First-principles data

- Er1 Mn6 Sn6 (P6/mmm), 119Sn Mössbauer parameters: DFT-r2SCAN ⟨δ⟩ relative to CaSnO₃ or SnO₂ 1.90 mm/s